FeIn3 in P42/mnm was studied in SCAN, where its calculated direct band gap equals 0.668 eV. Within HSE06 hybrid DFT, Ge4STe3 in R3m (+1% biaxial strain in the (0001) plane) is found to have a calculated direct band gap of 0.403 eV.